Q: What does r2SCAN give for Co₁₄NiIr (space group P4/mmm)?
A: The energy above hull (E_hull) is 16 meV atom⁻¹, the cohesive energy Ec is 4.86 eV/atom, the density of states at the Fermi level is 0.75 per eV per atom, the unrenormalized Sommerfeld coefficient γ0 is 28.3 mJ/(mol K²), the crystallographic density Dx is 10.04 g/cm3 and the energy of formation including the spin-orbit interaction is 0.010 eV/atom.

Q: What does r2SCAN give for TiV₅Mo₆ (space group Immm)?
A: The energy above hull (E_hull) is 27 meV atom⁻¹, the cohesive energy Ec is 5.26 eV/atom, the density of states at the Fermi level is 0.88 per eV per atom, the unrenormalized Sommerfeld coefficient γ0 is 24.8 mJ/(mol K²) and the crystallographic density Dx is 8.39 g/cm3.

Task: estimate the r2SCAN result for IrCuZn4 (space group Cmcm).
Answer: energy above hull (E_hull) 45 meV atom⁻¹, cohesive energy Ec 3.00 eV/atom, density of states at the Fermi level 0.22 per eV per atom, unrenormalized Sommerfeld coefficient γ0 3.12 mJ/(mol K²), crystallographic density Dx 10.8 g/cm3 and energy of formation including the spin-orbit interaction -0.177 eV/atom

Task: estimate the r2SCAN result for YAuGa (space group P6₃/mmc).
Answer: energy above hull (E_hull) 36 meV atom⁻¹, cohesive energy Ec 4.35 eV/atom, density of states at the Fermi level 0.40 per eV per atom, unrenormalized Sommerfeld coefficient γ0 2.85 mJ/(mol K²), crystallographic density Dx 9.46 g/cm3 and energy of formation including the spin-orbit interaction -0.912 eV/atom

Q: What does r2SCAN give for La3NiGa5 (space group P-62m)?
A: The energy above hull (E_hull) is 125 meV atom⁻¹, the cohesive energy Ec is 4.03 eV/atom, the density of states at the Fermi level is 0.52 per eV per atom, the unrenormalized Sommerfeld coefficient γ0 is 10.98 mJ/(mol K²) and the crystallographic density Dx is 6.85 g/cm3.

Q: What does r2SCAN give for ScNbFe₂ (space group P4/mmm)?
A: The energy above hull (E_hull) is 160 meV atom⁻¹, the cohesive energy Ec is 4.91 eV/atom, the density of states at the Fermi level is 0.32 per eV per atom, the unrenormalized Sommerfeld coefficient γ0 is 3.00 mJ/(mol K²) and the crystallographic density Dx is 6.95 g/cm3.

Q: What does r2SCAN+U give for V₂MoF₈ (space group C2/m)?
A: The energy above hull (E_hull) is 70 meV atom⁻¹, the density of states at the Fermi level is 0.70 per eV per atom, the unrenormalized Sommerfeld coefficient γ0 is 18.1 mJ/(mol K²) and the crystallographic density Dx is 4.13 g/cm3.

Task: estimate the r2SCAN+rVV10 result for Cs₃Na₂Sb₄ (space group C2/m).
Answer: energy above hull (E_hull) 10 meV atom⁻¹, cohesive energy Ec 2.33 eV/atom, density of states at the Fermi level 0.16 per eV per atom, unrenormalized Sommerfeld coefficient γ0 3.33 mJ/(mol K²), crystallographic density Dx 4.15 g/cm3 and energy of formation including the spin-orbit interaction -0.583 eV/atom